DFT results

Calculations on K7BaHfNb7O24 [R3m] with r²SCAN, for one domain at 0 K yield a magnitude of the longitudinal piezoelectric coefficient d_33 along c of 8.7 pC/N.